Task: estimate the r2SCAN result for LaFeNi$_{3}$Cu (space group P$\bar{6}$m2).
Answer: plasma energy 4.00 eV, RMS Fermi velocity 3.80 ×10⁵ m/s, resistivity–mean free path product (ρλ) 12.9 ×10⁻¹⁶ Ω m², smallest intraband plasma frequency 3.31 eV, largest principal plasma frequency 5.11 eV and ρλ product along the best axis 7.95 ×10⁻¹⁶ Ω m²